We ran r2SCAN+rVV10 on Bi5CuS8 (bismuth copper sulfide) (F-43m) and found that its mean net atomic charge of Bi from Bader analysis is 1.35 e, its mean net atomic charge of Cu from Bader analysis is 0.61 e and its mean net atomic charge of S from Bader analysis is -0.92 e.
When BaBiZnF7 (barium bismuth zinc fluoride) (P21/c) is calculated with r2SCAN, the hole mass 6° off the c-axis is 6.2 m_0, the m_h* along b is 8.6 m_0 and the effective hole mass along a direction tilted 6° from the normal to the b–c plane is 27 m_0.
When TaCs3S2Se2 (Fmm2) (+2% biaxial strain in the (001) plane, other dimensions held) is calculated with PBEsol, the calculated smallest direct gap is 2.494 eV.
We ran r2SCAN+D3(BJ)-ATM on Cu_Cd (site 1 of 6) in ordered CdS0.5Se0.5 (Pm) (1 in 12) (remark: doubtful: it includes the strain energy of another functional's geometry) and found that its substitution energy is 1.63 eV.
We ran revTPSS on intermetallic Ca2PdPt (Fm-3m) and found that its electronic density of states near the Fermi level (within about 0.2 eV) is 0.260 states/eV per atom.
When intermetallic Y3Rh4In7 (C2/m) is calculated with r2SCAN, the cell volume per atom is 21.4 A^3/atom.
When LiBa4Mo2N7 (lithium barium molybdenum nitride) (P2/c) is calculated with r2SCAN, the E_form is -1.04 eV/atom.
We ran HSE06+BSE on BrCl (Cmcm) (+0.5% biaxial strain in the (100) plane) and found that its binding energy E_bind of the lowest momentum-direct exciton is 1.637 eV and its lowest optically allowed excitonic transition energy is 2.640 eV.
When HfTa2N (I4/mmm) is calculated with r2SCAN, the cell volume per atom is 15.4 A^3/atom.
We ran PBEsol on MnO (manganese oxide) (Cm) (at 4 GPa) and found that its highest spin magnetic moment among all atomic sites is 3.960 Bohr magnetons. In the lab, MnO (Fm-3m) at ambient pressure shows an ordered moment of 5 μB (for Mn, neutron diffraction).
We ran r2SCAN with spin–orbit coupling on Bi2Sr5Te2S6 (P-3m1) (remark: The undoped crystal's own electrons and holes change the coefficient by 10 μV/K or more up to 10¹⁸ per cm³ at 600 K and up to 10¹⁹ at 900 K, and the second set's often at heavier doping and lower temperature too. Those values, of which some even have their sign reversed, hang on the gap, and on giving electrons and holes the same relaxation time. r2SCAN usually makes a gap too narrow. HSE06 gives these bands a gap of 0.61 eV) and found that its S_undoped(300 K) is -462 uV/K, its S_undoped(600 K) is -276 uV/K and its S_undoped(900 K) is -206 uV/K.
When AlGa2N2P (Imm2) (+0.5% biaxial strain in the (010) plane) is calculated with B1WC, the calculated smallest direct gap is 1.274 eV and the median optical excitation energy is 6.969 eV.
We ran r2SCAN on MnKTeO6 (P312) and found that its valence-band effective DOS at room temperature is 7.6e+19 cm⁻³, its energy offset ΔE to the next same-spin valence band is 0.36 eV and its splitting between the highest spin-up and highest spin-down valence states is 0.58 eV.
When Hg2Cd3Se4Te (Imm2) is calculated with PBEsol (remark: without LO-TO splitting), the top zone-centre optical mode is 186 cm⁻¹.
We ran r2SCAN+rVV10 on Rb2Mn2USe6 (rubidium manganese uranium selenide) (C2/m) and found that its manganese 3d density of states at the Fermi energy per eV per manganese atom is 0.26, its uranium 6d density of states at the Fermi energy per eV per uranium atom is 0.044, its uranium 5f density of states at the Fermi energy per eV per uranium atom is 0.16 and its selenium 4p density of states at the Fermi energy per eV per selenium atom is 0.25.
We ran r2SCAN on Na6O5PI (F-43m) and found that its energy above the ground-state hull is 9 meV per atom, its atomisation energy per atom is 3.95 eV/atom, its mass density is 2.94 g/cm3 and its E_form (SOC) is -1.997 eV/atom.
We ran r2SCAN on Ba2AuIn (P4/mmm) and found that its imaginary dielectric function ε_2 (interband only) at 3 eV is 6.0 and its imaginary dielectric function ε_2 (interband only) at 5 eV is 4.0.
We ran r2SCAN on Mg2K2TeO6 (C2/m) and found that its splitting of the top two valence bands is 0.15 eV.
We ran r2SCAN with HSE06 band edges on N on Se's site in CuAuSe4 (P21/m) (site 2e at 0.57 0.25 0.63, in the growth that favours it most) and found that its formation energy ΔE_f with the Fermi level at the center of the bandgap is 3.70 eV.
We ran r2SCAN on Fe2YLuLi2H12 (F-43m) (temperature: 300) and found that its c-axis lattice thermal conductivity at room temperature from the Boltzmann transport equation with r2SCAN is 3.19 W/m-K.
When C_Mg in periclase (MgO) (in the growth that favours it most) is calculated with r2SCAN with HSE06 band edges (remark: further charges may be stable), the energy of formation for net charge -4 with the electron chemical potential at the VBM is 29.98 eV.
We ran HSE06 with spin–orbit coupling on n-type conduction in KSbP2O8 (R-3) and found that its highest power factor normalised by the relaxation time at room temperature is 3.7 ×10¹⁰ W/(m K² s), its highest power factor normalised by the relaxation time at 600 K is 8.4 ×10¹⁰ W/(m K² s) and its highest power factor normalised by the relaxation time at 900 K is 11 ×10¹⁰ W/(m K² s).
We ran r2SCAN+rVV10 on C16H8O10V2 (I4122) and found that its energy above the ground-state hull is 175 meV per atom, its atomisation energy per atom is 5.76 eV/atom and its mass density is 1.11 g/cm3.
When the (0 1 1) surface of YCuHfS4 (yttrium copper hafnium sulfide) (Imma) (a half-occupied layer of Y termination above Cu, from the bulk band edges) is calculated with HSE06, the valence band maximum below the vacuum level is 4.08 eV.
When intermetallic BaAu2Zn2 (I4/mmm) is calculated with r2SCAN, the number of electrons in occupied 5p states per Ba atom is 6.0, the E_F-referenced center of mass of the occupied Ba 5p partial DOS is -13.75 eV, the number of electrons in occupied 5d states per Au atom is 9.8, the E_F-referenced center of mass of the occupied Au 5d partial DOS is -4.75 eV, the number of electrons in occupied 3d states per Zn atom is 10 and the E_F-referenced center of mass of the occupied Zn 3d partial DOS is -7.49 eV.
We ran r2SCAN+rVV10 on Fm-3m MgO(100) on I4/mmm BaO2(001) and found that its work of separation is 0.47 J/m^2, its shortest film–substrate distance is 2.44 Å and its interface dipole is 0.20 eV.
We ran r2SCAN+rVV10 on C16H13NO4 (P-1) and found that its effective electron mass at 13° to the a direction is 12 m_0 and its conduction-band effective mass at 14° from [111] is 42 m_0.
When Al4Si2O9HF3 (Pc) is calculated with HSE06, the calculated bandgap energy is 7.86 eV.
We ran r2SCAN on intermetallic ScNbPt6 (P4/mmm) and found that its scandium 3d density of states at the Fermi energy per eV per scandium atom is 0.030, its niobium 4d density of states at the Fermi energy per eV per niobium atom is 0.65 and its platinum 5d density of states at the Fermi energy per eV per platinum atom is 0.079.
When NbNiP (Pnma) is calculated with r2SCAN+rVV10, the E_form is -0.93 eV/atom.
We ran r2SCAN on CeMnH5 (Cmcm) and found that its E_form is -0.38 eV/atom.
When Sc2K3SbTe6 (C2/m) is calculated with r2SCAN+rVV10, the mean net atomic charge of K from Bader analysis is 0.78 e, the mean net atomic charge of Sc from Bader analysis is 1.72 e, the mean net atomic charge of Sb from Bader analysis is 0.76 e and the mean net atomic charge of Te from Bader analysis is -1.09 e.